Calculated properties

At the r²SCAN with HSE06's shift level, amorphous In15.4Al15Sn8.1O61.6 (remark: a learned potential made the glass) shows a real part of the refractive index at 633 nm of 1.935.
According to r²SCAN with HSE06's shift, amorphous Sn69Zn12Ga10Al9 oxide (remark: a learned potential made the glass) has a real part of the refractive index at 633 nm of 2.027.